Computed values

monoclinic intermetallic Ba3MgAu (C2/m) | r²SCAN | electrons per atom (filled shells, Ba 5p) 6.0 | band centre from the Fermi level (filled shells, Ba 5p) -14.54 eV | electrons per atom (filled shells, Au 5d) 9.8 | band centre from the Fermi level (filled shells, Au 5d) -4.68 eV
tetragonal ErU2O2S3 (I4/mmm) | r²SCAN | electrons per atom (filled shells, Er 5d) 1.5 | band centre from the Fermi level (filled shells, Er 5d) -4.12 eV | electrons per atom (filled shells, U 6d) 1.5 | band centre from the Fermi level (filled shells, U 6d) -5.15 eV | electrons per atom (filled shells, U 5f) 2.9 | band centre from the Fermi level (filled shells, U 5f) -0.92 eV
tetragonal Cs2PaI5Cl (I4mm) | r²SCAN+rVV10 | electrons per atom (filled shells, Cs 5p) 6.0 | band centre from the valence band top (filled shells, Cs 5p) -8.97 eV | electrons per atom (filled shells, Pa 6d) 2.4 | electrons per atom (filled shells, Pa 5f) 1.9 | band centre from the valence band top (filled shells, Pa 5f) -1.04 eV | electrons per atom (filled shells, I 5p) 5.3
monoclinic potassium strontium neptunium chloride (KSr2NpCl8) (P2/m) | r²SCAN+U | electrons per atom (filled shells, K 3p) 6.0 | band centre from the valence band top (filled shells, K 3p) -12.65 eV | electrons per atom (filled shells, Np 6d) 1.6 | electrons per atom (filled shells, Np 5f) 4.2 | band centre from the valence band top (filled shells, Np 5f) -0.28 eV | electrons per atom (filled shells, Cl 3p) 5.6
tetragonal intermetallic AgAu5Zn4 (P4/mmm) | r²SCAN | electrons per atom (filled shells, Ag 4d) 9.9 | band centre from the Fermi level (filled shells, Ag 4d) -4.60 eV | electrons per atom (filled shells, Au 5d) 9.8 | band centre from the Fermi level (filled shells, Au 5d) -5.01 eV | electrons per atom (filled shells, Zn 3d) 10 | band centre from the Fermi level (filled shells, Zn 3d) -7.92 eV
orthorhombic barium lanthanum titanium nitride (BaLa2TiN4) (Cmcm) | r²SCAN | electrons per atom (filled shells, Ti 3d) 2.4 | band centre from the valence band top (filled shells, Ti 3d) -2.15 eV | electrons per atom (filled shells, N 2p) 4.1 | band centre from the valence band top (filled shells, N 2p) -1.51 eV
C2H6Br2S (P21/c) | r²SCAN+rVV10 | electrons per atom (filled shells, C 2p) 3.4 | electrons per atom (filled shells, H 1s) 0.6 | band centre from the valence band top (filled shells, H 1s) -5.16 eV | electrons per atom (filled shells, S 3p) 3.7 | electrons per atom (filled shells, Br 4p) 5.3 | band centre from the valence band top (filled shells, Br 4p) -1.29 eV
Ca4PuTe5 (I4/mmm) | r²SCAN+rVV10 | electrons per atom (filled shells, Pu 6d) 2.0 | electrons per atom (filled shells, Pu 5f) 5.7 | band centre from the Fermi level (filled shells, Pu 5f) -0.69 eV | electrons per atom (filled shells, Te 5s) 1.8 | band centre from the Fermi level (filled shells, Te 5s) -11.93 eV | electrons per atom (filled shells, Te 5p) 5.1
orthorhombic intermetallic YScPdAu (Amm2) | r²SCAN | electrons per atom (filled shells, Y 4d) 2.1 | band centre from the Fermi level (filled shells, Y 4d) -2.53 eV | electrons per atom (filled shells, Sc 3d) 1.7 | band centre from the Fermi level (filled shells, Sc 3d) -1.92 eV | electrons per atom (filled shells, Pd 4d) 9.3 | band centre from the Fermi level (filled shells, Pd 4d) -3.35 eV
HfTi4Rh (C2/m) | r²SCAN | electrons per atom (filled shells, Hf 5d) 3.2 | band centre from the Fermi level (filled shells, Hf 5d) -1.95 eV | electrons per atom (filled shells, Ti 3d) 2.9 | band centre from the Fermi level (filled shells, Ti 3d) -1.45 eV | electrons per atom (filled shells, Rh 4d) 8.3 | band centre from the Fermi level (filled shells, Rh 4d) -3.53 eV
orthorhombic yttrium zirconium silicide (YZrSi2) (Pmc21) | r²SCAN | electrons per atom (filled shells, Y 4d) 2.4 | band centre from the Fermi level (filled shells, Y 4d) -2.34 eV | electrons per atom (filled shells, Zr 4d) 3.1 | band centre from the Fermi level (filled shells, Zr 4d) -1.93 eV | electrons per atom (filled shells, Si 3p) 2.9 | band centre from the Fermi level (filled shells, Si 3p) -3.36 eV
La6Sb2As3Te (C2/m) | r²SCAN+rVV10 | electrons per atom (filled shells, La 5d) 2.0 | electrons per atom (filled shells, La 4f) 0.2 | band centre from the Fermi level (filled shells, La 4f) -1.89 eV | electrons per atom (filled shells, Sb 5s) 1.5 | band centre from the Fermi level (filled shells, Sb 5s) -8.84 eV | electrons per atom (filled shells, Sb 5p) 3.7
tetragonal intermetallic La15Mg4In (P4/mmm) | r²SCAN | electrons per atom (filled shells, La 5d) 2.5 | band centre from the Fermi level (filled shells, La 5d) -0.87 eV | electrons per atom (filled shells, La 4f) 0.1 | band centre from the Fermi level (filled shells, La 4f) -0.61 eV | electrons per atom (filled shells, In 5s) 1.2 | band centre from the Fermi level (filled shells, In 5s) -5.21 eV
orthorhombic intermetallic BaZnGa (Cmce) | r²SCAN | electrons per atom (filled shells, Ba 5p) 6.0 | band centre from the Fermi level (filled shells, Ba 5p) -13.77 eV | electrons per atom (filled shells, Zn 3d) 10 | band centre from the Fermi level (filled shells, Zn 3d) -7.23 eV | electrons per atom (filled shells, Ga 4s) 1.5 | band centre from the Fermi level (filled shells, Ga 4s) -5.92 eV
monoclinic intermetallic La8Rh3Ir (Cm) | r²SCAN | electrons per atom (filled shells, Ir 5d) 7.9 | band centre from the Fermi level (filled shells, Ir 5d) -2.88 eV
tetragonal barium ruthenium silicide (BaRuSi) (P4/nmm) | r²SCAN | electrons per atom (filled shells, Ba 5p) 6.0 | band centre from the Fermi level (filled shells, Ba 5p) -14.08 eV | electrons per atom (filled shells, Ru 4d) 7.7 | band centre from the Fermi level (filled shells, Ru 4d) -2.39 eV | electrons per atom (filled shells, Si 3p) 3.0 | band centre from the Fermi level (filled shells, Si 3p) -2.95 eV
rhombohedral RbLaSeS (R3m) | r²SCAN+rVV10 | electrons per atom (filled shells, Rb 4p) 6.0 | band centre from the valence band top (filled shells, Rb 4p) -9.96 eV | electrons per atom (filled shells, La 5d) 1.7 | electrons per atom (filled shells, La 4f) 0.2 | band centre from the valence band top (filled shells, La 4f) -0.61 eV | electrons per atom (filled shells, Se 4p) 4.9
cubic intermetallic FeRuPtGa (F-43m) | r²SCAN | electrons per atom (filled shells, Fe 3d) 6.4 | band centre from the Fermi level (filled shells, Fe 3d) -4.08 eV | electrons per atom (filled shells, Ru 4d) 7.5 | band centre from the Fermi level (filled shells, Ru 4d) -2.85 eV | electrons per atom (filled shells, Pt 5d) 9.0 | band centre from the Fermi level (filled shells, Pt 5d) -4.61 eV
hexagonal intermetallic UCoAl (P-62m) | r²SCAN | electrons per atom (filled shells, Al 3p) 2.0 | band centre from the Fermi level (filled shells, Al 3p) -2.77 eV
orthorhombic intermetallic Sc2In3Al (Cmmm) | r²SCAN | electrons per atom (filled shells, Sc 3d) 2.0 | band centre from the Fermi level (filled shells, Sc 3d) -1.56 eV | electrons per atom (filled shells, In 5s) 1.1 | band centre from the Fermi level (filled shells, In 5s) -5.82 eV | electrons per atom (filled shells, In 5p) 2.3 | band centre from the Fermi level (filled shells, In 5p) -3.06 eV
tetragonal SmRuAsO (P4/nmm) | r²SCAN | electrons per atom (filled shells, Sm 5d) 1.4 | band centre from the Fermi level (filled shells, Sm 5d) -4.42 eV | electrons per atom (filled shells, Ru 4d) 7.5 | band centre from the Fermi level (filled shells, Ru 4d) -2.38 eV | electrons per atom (filled shells, As 4s) 1.6 | band centre from the Fermi level (filled shells, As 4s) -11.70 eV
monoclinic Na2PuSbSe4 (P2/m) | r²SCAN+rVV10 | electrons per atom (filled shells, Se 4p) 4.7 | band centre from the valence band top (filled shells, Se 4p) -2.57 eV
NiRuIr4 (Pmmm) | r²SCAN | electrons per atom (filled shells, Ni 3d) 8.8 | band centre from the Fermi level (filled shells, Ni 3d) -2.02 eV | electrons per atom (filled shells, Ru 4d) 7.2 | band centre from the Fermi level (filled shells, Ru 4d) -3.26 eV | electrons per atom (filled shells, Ir 5d) 7.8 | band centre from the Fermi level (filled shells, Ir 5d) -3.97 eV
tetragonal intermetallic NbMn2Pt9 (P4/mmm) | r²SCAN | electrons per atom (filled shells, Nb 4d) 4.1 | band centre from the Fermi level (filled shells, Nb 4d) -3.90 eV | electrons per atom (filled shells, Mn 3d) 5.5 | band centre from the Fermi level (filled shells, Mn 3d) -2.88 eV | electrons per atom (filled shells, Pt 5d) 9.0 | band centre from the Fermi level (filled shells, Pt 5d) -3.59 eV
orthorhombic terbium osmium oxide (Tb3OsO7) (Cmcm) | r²SCAN | electrons per atom (filled shells, Tb 5d) 1.2 | band centre from the valence band top (filled shells, Tb 5d) -3.51 eV | electrons per atom (filled shells, Os 5d) 5.2 | band centre from the valence band top (filled shells, Os 5d) -4.33 eV | electrons per atom (filled shells, O 2p) 4.9 | band centre from the valence band top (filled shells, O 2p) -3.20 eV
orthorhombic intermetallic Y2Zn5Al (Cmcm) | r²SCAN | electrons per atom (filled shells, Y 4d) 2.6 | band centre from the Fermi level (filled shells, Y 4d) -1.90 eV | electrons per atom (filled shells, Zn 3d) 10 | band centre from the Fermi level (filled shells, Zn 3d) -7.37 eV | electrons per atom (filled shells, Al 3p) 3.0 | band centre from the Fermi level (filled shells, Al 3p) -1.99 eV
trigonal K3I2Br (P-3m1) | r²SCAN+rVV10 | electrons per atom (filled shells, K 3p) 6.0 | band centre from the valence band top (filled shells, K 3p) -12.24 eV | electrons per atom (filled shells, I 5p) 5.7 | band centre from the valence band top (filled shells, I 5p) -0.57 eV | electrons per atom (filled shells, Br 4p) 5.8 | band centre from the valence band top (filled shells, Br 4p) -1.24 eV
tetragonal potassium sodium thallium bromide (KNaTl2Br8) (I-4) | r²SCAN+rVV10 | electrons per atom (filled shells, K 3p) 6.0 | band centre from the valence band top (filled shells, K 3p) -11.70 eV | electrons per atom (filled shells, Tl 6s) 1.1 | band centre from the valence band top (filled shells, Tl 6s) -5.70 eV | electrons per atom (filled shells, Tl 6p) 1.4 | electrons per atom (filled shells, Br 4p) 5.4
orthorhombic gadolinium iron antimonide (GdFeSb3) (Pbcm) | r²SCAN | electrons per atom (filled shells, Gd 5d) 2.2 | band centre from the Fermi level (filled shells, Gd 5d) -2.84 eV | electrons per atom (filled shells, Gd 4f) 7.1 | band centre from the Fermi level (filled shells, Gd 4f) -5.70 eV | electrons per atom (filled shells, Fe 3d) 6.8 | band centre from the Fermi level (filled shells, Fe 3d) -2.66 eV
rhombohedral intermetallic YMgNi4Sn2 (R-3m) | r²SCAN | electrons per atom (filled shells, Sn 5p) 3.3 | band centre from the Fermi level (filled shells, Sn 5p) -3.69 eV
monoclinic tantalum iron silicide (Ta2FeSi2) (C2/m) | r²SCAN | electrons per atom (filled shells, Ta 5d) 4.2 | band centre from the Fermi level (filled shells, Ta 5d) -2.93 eV | electrons per atom (filled shells, Fe 3d) 7.1 | band centre from the Fermi level (filled shells, Fe 3d) -2.13 eV | electrons per atom (filled shells, Si 3p) 2.9 | band centre from the Fermi level (filled shells, Si 3p) -4.47 eV
orthorhombic yttrium platinum boride (Y2PtB10) (Pbam) | r²SCAN | electrons per atom (filled shells, Y 4d) 1.7 | band centre from the Fermi level (filled shells, Y 4d) -4.24 eV | electrons per atom (filled shells, Pt 5d) 8.5 | band centre from the Fermi level (filled shells, Pt 5d) -5.16 eV | electrons per atom (filled shells, B 2p) 2.5 | band centre from the Fermi level (filled shells, B 2p) -5.59 eV